Cd3AsI2Cl (Pm) was studied in r2SCAN+rVV10, where its cell volume V (Z = 1) equals 229.2 Å³.
VCr (Pm-3m) was studied in PBEsol, where its cell volume V equals 23.81 Å³ and its number of atoms in the cell equals 2.
intermetallic PtBi3 (Im-3) was studied in r²SCAN, where its cell volume V equals 971.8 Å³ and its number of atoms in the cell equals 32.
ordered Cd0.5Hg0.5Te (P-4m2) was studied in LDA, where its cell volume V (4 atoms) equals 131.6 Å³.
Within r2SCAN+rVV10, La4Bi3Te (I4/mmm) is found to have a cell volume V of 570.9 Å³ and a number of formula units Z of 2.
intermetallic NiZn2 (Cmmm) was studied in r²SCAN, where its cell volume V equals 147.1 Å³ and its number of formula units Z equals 4.
Ca2PbZrSi2O10 (P-1) was studied in r²SCAN, where its cell volume V (16 atoms) equals 207.2 Å³.
intermetallic Ta4Nb3W (P4/mmm) was studied in r²SCAN, where its cell volume V (Z = 1) equals 141.6 Å³.
Within PBEsol, K2NiH4 (potassium nickel hydride) (I4/mmm) is found to have a cell volume V (Z = 2) of 235.9 Å³.
Within rigid-ion Morse (force field), Li8TiO6 (P63cm) is found to have a cell volume V of 293.1 Å³, a number of atoms in the cell of 30 and a volume per atom of 9.769 Å³.
Within r²SCAN, Cs2InBSe5 (Cc) is found to have a cell volume V (36 atoms) of 1214 Å³.
Within r²SCAN, NaLiSi3O7 (C222_1) is found to have a cell volume V (Z = 4) of 599.5 Å³.
Zn3WN4 (zinc tungsten nitride) (Pmc2_1) was studied in PBEsol, where its cell volume V equals 199.2 Å³ and its number of atoms in the cell equals 16.
Within r2SCAN+rVV10, Mo(OH)3 (P-1) is found to have a cell volume V (Z = 2) of 115.1 Å³.
Rb2UBr5 (rubidium uranium bromide) (Pnma) was studied in r2SCAN+U, where its cell volume V (32 atoms) equals 1131 Å³ and its volume per atom equals 35.34 Å³.
CrAlF6 (chromium aluminum fluoride) (Fm-3m) was studied in HSE06, where its cell volume V (32 atoms) equals 406.2 Å³ and its volume per atom equals 12.70 Å³.
Within r²SCAN, Ba3AlSnF5 (R3m) is found to have a cell volume V (hexagonal axes, 30 atoms) of 657.0 Å³ and a volume per atom of 21.90 Å³.
Within OFR2, intermetallic ZrPt3 (I4/mmm) is found to have a cell volume V (Z = 2) of 129.4 Å³.
Within PBEsol, LiBGeO4 (I-4) is found to have a cell volume V of 142.5 Å³, a number of formula units Z of 2 and a volume per atom of 10.18 Å³.
Within r²SCAN, SrHf2O5 (P21/c) is found to have a cell volume V of 371.5 Å³, a number of atoms in the cell of 32 and a volume per atom of 11.61 Å³.
Within r2SCAN+D3(BJ)-ATM, Y3CuS6 (yttrium copper sulfide) (P-1) is found to have a cell volume V (10 atoms) of 218.7 Å³.
Within r2SCAN+rVV10, xenotime YPO4 is found to have a cell volume V (24 atoms) of 284.7 Å³.
Within r²SCAN, ZrNbAs (zirconium niobium arsenide) (I4/mmm) is found to have a cell volume V (12 atoms) of 221.3 Å³.
Within MACE-MPA-0 (machine-learned potential), VGe2 (P6222) is found to have a cell volume V of 131.8 Å³ and a number of formula units Z of 3.
Within PBE, TiMoN2 (titanium molybdenum nitride) (P-3m1) is found to have a cell volume V (Z = 1) of 39.50 Å³.
Within HSE06, intermetallic W4Ru3 (R3m) is found to have a cell volume V (hexagonal axes, Z = 3) of 316.4 Å³.
Within LAK, CsB3O5 (P2_12_12_1) is found to have a cell volume V (36 atoms) of 488.2 Å³.
α-UO3 (P-3m1) was studied in PBEsol, where its cell volume V (Z = 1) equals 50.43 Å³.
Within PET-OMAD-S (machine-learned potential), Zr3Pd2PtZn3In3 (Imm2) is found to have a cell volume V (24 atoms) of 419.2 Å³.
Within r²SCAN, ordered Pb2SnTe2.5Se0.5 (C2/m) is found to have a cell volume V (24 atoms) of 794.9 Å³.
PbSO4 (I4_1/a) was studied in PBEsol, where its cell volume V (Z = 4) equals 315.1 Å³.
CrSnO2 (chromium tin oxide) (P6_3/mmc) was studied in LDA, where its cell volume V equals 102.5 Å³ and its number of formula units Z equals 2.